DFT results

C6H3ClN2O4 [P212121]
functional: r²SCAN+rVV10
E_hull: 638 meV per atom
cohesive energy Ec: 4.81 eV atom⁻¹
density: 1.82 g/cm^3

hexagonal La₂O₃ [P-3m1], hafnium-vacancy pair (Hf(La)–V(La))
functional: hybrid DFT (HSE06)
remark: Hf_La–v_La(-4) may not be converged; shallow levels aren't counted
lowest stable charge state q_min: -4 e

barium magnesium cadmium arsenide (BaMgCdAs₂) [P3m1]
functional: r²SCAN+rVV10
volume: 26.9 A^3/atom

zincblende GaAs, nitrogen-selenium pair (N(As)–Se(As))
functional: hybrid DFT (HSE06)
remark: the host may rearrange around N_As–Se_As(-1)
ε(+/-) − Ev: 1.34 eV
Ec − ε(+/-): 0.01 eV

C₂₂H₂₆CdN₈O₆ [P-1]
functional: r²SCAN + SOC
spin-splitting energy ΔE (VB): 0.00 meV
valence-band linear Rashba/Dresselhaus spin-splitting coefficient: 0.00 eV Å
conduction-band spin splitting: 0.00 meV
conduction-band spin-splitting coefficient α: 0.00 eV Å

intermetallic Ca₂PdAu [P4/mmm], neutral vacancy on the gold sublattice (V(Au)), 32-atom supercell, referenced to the pure elements
functional: TM
remark: doubtful: it includes the strain energy of another functional's geometry
E_f: 1.21 eV

In₃O₃N [Ima2]
functional: DFT (r2SCAN)
solar absorptance of an opaque sample: 84 %
luminous transmittance of a 10 nm thick film: 85 %
spectral extent of optical hyperbolicity: 0.00 eV
absorptive part ε2 of the interband dielectric function averaged from 800 to 2500 nm: 0.77

MnNi6Zn3 [P21/m]
functional: DFT (r2SCAN)
m(Mn): 3.61 μ_B

C15 TiCo2 [Fd-3m], at 600 K
functional: DFT (r2SCAN)
50% thermal conductivity accumulation frequency: 119 cm-1
90% thermal conductivity accumulation frequency: 214 cm-1

RbAgSnBr4 [P21/m]
functional: r²SCAN+rVV10
calculated lowest direct bandgap: 3.17 eV
calculated energy gap including spin-orbit interaction: 3.05 eV

strontium ruthenium oxide (SrRu₃O₁₂) [R3c]
functional: DFT (r2SCAN)
magnetic moment: 0.12 Bohr magnetons per atom

C₅H₁₀ClN₃ [P2₁/c]
functional: r²SCAN+rVV10
calculated E_gap: 4.66 eV